First-principles data

orthorhombic ZrRh6Ga5 (space group Cmmm); r2SCAN; plasma frequency ωp: 3.73 eV; Fermi velocity vF (rms): 5.30 ×10⁵ m/s; λ × ρ0: 19.4 ×10⁻¹⁶ Ω m²; lowest plasma frequency ωp: 2.78 eV; largest principal plasma frequency: 4.89 eV; ρλ along the most favorable axis: 10.9 ×10⁻¹⁶ Ω m²
BaBi3Sb (space group P-1); r²SCAN+rVV10; plasma frequency ωp: 2.58 eV; Fermi velocity vF (rms): 4.90 ×10⁵ m/s; λ × ρ0: 39.1 ×10⁻¹⁶ Ω m²; lowest plasma frequency ωp: 1.98 eV; largest principal plasma frequency: 3.24 eV; ρλ along the most favorable axis: 26.3 ×10⁻¹⁶ Ω m²